[r2SCAN+rVV10] amorphous Si58Ca37Al5 oxynitride with 44% N (remark: a learned potential made the glass): harmonic lattice specific heat C_V at 500 K = 0.906 J g⁻¹ K⁻¹, harmonic lattice specific heat C_V at 600 K = 0.956 J g⁻¹ K⁻¹
[r2SCAN+rVV10] amorphous Al65Si19La16 oxide (remark: a learned potential made the glass): harmonic lattice specific heat C_V at 100 K = 0.210 J g⁻¹ K⁻¹, harmonic lattice specific heat C_V at 150 K = 0.337 J g⁻¹ K⁻¹, harmonic lattice specific heat C_V at 200 K = 0.446 J g⁻¹ K⁻¹, harmonic lattice specific heat C_V at 250 K = 0.534 J g⁻¹ K⁻¹, harmonic lattice specific heat C_V at room temperature = 0.605 J g⁻¹ K⁻¹, harmonic lattice specific heat C_V at 400 K = 0.703 J g⁻¹ K⁻¹
[r2SCAN+rVV10] B0.42Si0.4Al0.11Zn0.07O1.665 glass (remark: a learned potential made the glass): harmonic lattice specific heat C_V at 100 K = 0.290 J g⁻¹ K⁻¹, harmonic lattice specific heat C_V at 150 K = 0.435 J g⁻¹ K⁻¹, harmonic lattice specific heat C_V at 200 K = 0.561 J g⁻¹ K⁻¹, harmonic lattice specific heat C_V at 250 K = 0.669 J g⁻¹ K⁻¹, harmonic lattice specific heat C_V at room temperature = 0.761 J g⁻¹ K⁻¹, harmonic lattice specific heat C_V at 400 K = 0.906 J g⁻¹ K⁻¹
[r2SCAN+rVV10] Al0.82La0.18O1.5 glass (remark: a learned potential made the glass): harmonic lattice specific heat C_V at 100 K = 0.202 J g⁻¹ K⁻¹, harmonic lattice specific heat C_V at 150 K = 0.329 J g⁻¹ K⁻¹, harmonic lattice specific heat C_V at 200 K = 0.437 J g⁻¹ K⁻¹, harmonic lattice specific heat C_V at 250 K = 0.525 J g⁻¹ K⁻¹, harmonic lattice specific heat C_V at room temperature = 0.594 J g⁻¹ K⁻¹, harmonic lattice specific heat C_V at 400 K = 0.688 J g⁻¹ K⁻¹
[r2SCAN] non-crystalline Ni–Ti (50 at.% Ni and 50 at.% Ti) (remark: a learned potential made the glass): harmonic lattice specific heat C_V at 500 K = 0.455 J g⁻¹ K⁻¹, harmonic lattice specific heat C_V at 600 K = 0.459 J g⁻¹ K⁻¹
[r2SCAN+rVV10] Si–N glass (46 at.% Si and 54 at.% N, ρ = 2.994 g/cm³) (remark: a learned potential made the glass): harmonic lattice specific heat C_V at 100 K = 0.158 J g⁻¹ K⁻¹, harmonic lattice specific heat C_V at 150 K = 0.313 J g⁻¹ K⁻¹, harmonic lattice specific heat C_V at 200 K = 0.458 J g⁻¹ K⁻¹, harmonic lattice specific heat C_V at 250 K = 0.586 J g⁻¹ K⁻¹, harmonic lattice specific heat C_V at room temperature = 0.692 J g⁻¹ K⁻¹, harmonic lattice specific heat C_V at 400 K = 0.850 J g⁻¹ K⁻¹
[r2SCAN+rVV10] amorphous Si69Zn31 oxide (remark: a learned potential made the glass): harmonic lattice specific heat C_V at 100 K = 0.262 J g⁻¹ K⁻¹, harmonic lattice specific heat C_V at 150 K = 0.386 J g⁻¹ K⁻¹, harmonic lattice specific heat C_V at 200 K = 0.488 J g⁻¹ K⁻¹, harmonic lattice specific heat C_V at 250 K = 0.572 J g⁻¹ K⁻¹, harmonic lattice specific heat C_V at room temperature = 0.642 J g⁻¹ K⁻¹, harmonic lattice specific heat C_V at 400 K = 0.746 J g⁻¹ K⁻¹
[r2SCAN+rVV10] amorphous Sb25Se54Te21 (remark: a learned potential made the glass): harmonic lattice specific heat C_V at 100 K = 0.197 J g⁻¹ K⁻¹, harmonic lattice specific heat C_V at 150 K = 0.222 J g⁻¹ K⁻¹, harmonic lattice specific heat C_V at 200 K = 0.233 J g⁻¹ K⁻¹, harmonic lattice specific heat C_V at 250 K = 0.239 J g⁻¹ K⁻¹, harmonic lattice specific heat C_V at room temperature = 0.242 J g⁻¹ K⁻¹, harmonic lattice specific heat C_V at 400 K = 0.245 J g⁻¹ K⁻¹
[r2SCAN+rVV10] As0.05Sb0.6Se0.35 glass (remark: a learned potential made the glass): harmonic lattice specific heat C_V at 500 K = 0.236 J g⁻¹ K⁻¹, harmonic lattice specific heat C_V at 600 K = 0.237 J g⁻¹ K⁻¹
[r2SCAN+rVV10] Ba0.4Hf0.3Zr0.3O1.6 glass (remark: a learned potential made the glass): harmonic lattice specific heat C_V at 500 K = 0.368 J g⁻¹ K⁻¹, harmonic lattice specific heat C_V at 600 K = 0.377 J g⁻¹ K⁻¹
[r2SCAN] non-crystalline Zr0.62B0.38 (remark: a learned potential made the glass): harmonic lattice specific heat C_V at 100 K = 0.187 J g⁻¹ K⁻¹, harmonic lattice specific heat C_V at 150 K = 0.250 J g⁻¹ K⁻¹, harmonic lattice specific heat C_V at 200 K = 0.292 J g⁻¹ K⁻¹, harmonic lattice specific heat C_V at 250 K = 0.321 J g⁻¹ K⁻¹, harmonic lattice specific heat C_V at room temperature = 0.341 J g⁻¹ K⁻¹, harmonic lattice specific heat C_V at 400 K = 0.366 J g⁻¹ K⁻¹
[r2SCAN+rVV10] Ge0.13Te0.55Se0.32 glass (remark: a learned potential made the glass): harmonic lattice specific heat C_V at 100 K = 0.185 J g⁻¹ K⁻¹, harmonic lattice specific heat C_V at 150 K = 0.209 J g⁻¹ K⁻¹, harmonic lattice specific heat C_V at 200 K = 0.220 J g⁻¹ K⁻¹, harmonic lattice specific heat C_V at 250 K = 0.226 J g⁻¹ K⁻¹, harmonic lattice specific heat C_V at room temperature = 0.229 J g⁻¹ K⁻¹, harmonic lattice specific heat C_V at 400 K = 0.233 J g⁻¹ K⁻¹
[r2SCAN] non-crystalline Al–W (75 at.% Al and 25 at.% W) (remark: a learned potential made the glass; some cells are partly ordered): harmonic lattice specific heat C_V at 100 K = 0.178 J g⁻¹ K⁻¹, harmonic lattice specific heat C_V at 150 K = 0.251 J g⁻¹ K⁻¹, harmonic lattice specific heat C_V at 200 K = 0.294 J g⁻¹ K⁻¹, harmonic lattice specific heat C_V at 250 K = 0.320 J g⁻¹ K⁻¹, harmonic lattice specific heat C_V at room temperature = 0.336 J g⁻¹ K⁻¹, harmonic lattice specific heat C_V at 400 K = 0.353 J g⁻¹ K⁻¹
[r2SCAN+rVV10] Ga0.32Si0.28W0.2Zn0.2O1.84 glass (remark: a learned potential made the glass): harmonic lattice specific heat C_V at 100 K = 0.199 J g⁻¹ K⁻¹, harmonic lattice specific heat C_V at 150 K = 0.287 J g⁻¹ K⁻¹, harmonic lattice specific heat C_V at 200 K = 0.355 J g⁻¹ K⁻¹, harmonic lattice specific heat C_V at 250 K = 0.409 J g⁻¹ K⁻¹, harmonic lattice specific heat C_V at room temperature = 0.452 J g⁻¹ K⁻¹, harmonic lattice specific heat C_V at 400 K = 0.512 J g⁻¹ K⁻¹
[r2SCAN+rVV10] In0.46Ga0.27Zn0.27Ox glass (remark: a learned potential made the glass): harmonic lattice specific heat C_V at 100 K = 0.189 J g⁻¹ K⁻¹, harmonic lattice specific heat C_V at 150 K = 0.273 J g⁻¹ K⁻¹, harmonic lattice specific heat C_V at 200 K = 0.337 J g⁻¹ K⁻¹, harmonic lattice specific heat C_V at 250 K = 0.383 J g⁻¹ K⁻¹, harmonic lattice specific heat C_V at room temperature = 0.416 J g⁻¹ K⁻¹, harmonic lattice specific heat C_V at 400 K = 0.458 J g⁻¹ K⁻¹
[r2SCAN+rVV10] Si0.86Mg0.14O1.86 glass (remark: a learned potential made the glass): harmonic lattice specific heat C_V at 100 K = 0.270 J g⁻¹ K⁻¹, harmonic lattice specific heat C_V at 150 K = 0.424 J g⁻¹ K⁻¹, harmonic lattice specific heat C_V at 200 K = 0.554 J g⁻¹ K⁻¹, harmonic lattice specific heat C_V at 250 K = 0.662 J g⁻¹ K⁻¹, harmonic lattice specific heat C_V at room temperature = 0.753 J g⁻¹ K⁻¹, harmonic lattice specific heat C_V at 400 K = 0.890 J g⁻¹ K⁻¹